Formula & Space group & Theory & Remark & Result \\
\hline
ZrRuPdGa & I-4m2 & DFT-r2SCAN & - & energy above hull 42 meV/atom; cohesive energy 5.40 eV/atom; states at Fermi level 0.27 per eV per atom; unenhanced Sommerfeld coefficient 2.56 mJ/(mol K²); density 9.67 g/cm³ \\
Sr2PdGa3 & P63/mmc & PBEsol+DMFT & - & electronic heat capacity coefficient γ 6.918 mJ/(mol K²) \\
Cu9Al4 with Sb substituted for 6 of the 16 Al atoms & - & DFT-r2SCAN & it fails the test of stability & volume change on forming from the elements -6.85 %; heat of formation -0.0533 eV/atom; energy above competing phases 0.1020 eV/atom \\
ScGeNbN4 & P4_1 & a learned potential, harmonic, on a structure that the potential relaxed and DFT didn't & - & ratio of the lowest phonon gap's upper edge to its lower (1 if there is no gap) by a learned potential 1.06; zero-point energy by a learned potential 78.1 meV per atom; vibrational entropy at 298 K by a learned potential 106.4 J/(mol K) \\
NdTeCl & P4/nmm & r2SCAN+rVV10 & - & vibrational entropy (50 K) 15.0 J/(mol K); vibrational entropy (100 K) 45.0 J/(mol K); vibrational entropy (200 K) 88.8 J/(mol K); vibrational entropy (298 K) 116.7 J/(mol K); vibrational entropy (600 K) 168.0 J/(mol K); vibrational entropy (1000 K) 206.1 J/(mol K) \\
Na4Cd2Si3O10 & C2/c & DFT-r2SCAN & - & vibrational entropy (50 K) 30 J/(mol K); vibrational entropy (100 K) 106 J/(mol K); vibrational entropy (200 K) 258 J/(mol K); vibrational entropy (298 K) 384 J/(mol K); vibrational entropy (600 K) 657 J/(mol K); vibrational entropy (1000 K) 884 J/(mol K) \\
MgCuZn & Imma & DFT-r2SCAN & - & energy above hull 0.0 meV/atom; cohesive energy 2.57 eV/atom; states at Fermi level 0.23 per eV per atom; unenhanced Sommerfeld coefficient 1.65 mJ/(mol K²); density 5.71 g/cm³ \\
RbCeTe2 & R-3m & r2SCAN+rVV10 & - & vibrational entropy (50 K) 38.4 J/(mol K); vibrational entropy (100 K) 90.4 J/(mol K); vibrational entropy (200 K) 154.4 J/(mol K); vibrational entropy (298 K) 193.2 J/(mol K); vibrational entropy (600 K) 262.4 J/(mol K); vibrational entropy (1000 K) 313.2 J/(mol K) \\
Sr6Zn2Al & Immm & DFT-r2SCAN & - & energy above hull 34 meV/atom; cohesive energy 2.04 eV/atom; states at Fermi level 0.66 per eV per atom; unenhanced Sommerfeld coefficient 13.95 mJ/(mol K²); density 3.30 g/cm³ \\
ScCo2B2C & I4/mmm & DFT-r2SCAN & - & energy above hull 52 meV/atom; cohesive energy 6.00 eV/atom; states at Fermi level 0.34 per eV per atom; unenhanced Sommerfeld coefficient 4.86 mJ/(mol K²); density 5.46 g/cm³ \\
Pt2B & Pnnm & DFT-r2SCAN & - & energy above hull 0.0 meV/atom; cohesive energy 6.14 eV/atom; states at Fermi level 0.20 per eV per atom; unenhanced Sommerfeld coefficient 1.44 mJ/(mol K²); density 16.95 g/cm³; formation energy with spin-orbit coupling -0.244 eV/atom \\
Hf5Si3 & P6_3/mcm & DFT-r2SCAN & - & vibrational entropy (50 K) 24.0 J/(mol K); vibrational entropy (100 K) 82.4 J/(mol K); vibrational entropy (200 K) 180.8 J/(mol K); vibrational entropy (298 K) 251.2 J/(mol K); vibrational entropy (600 K) 384.0 J/(mol K); vibrational entropy (1000 K) 484.8 J/(mol K) \\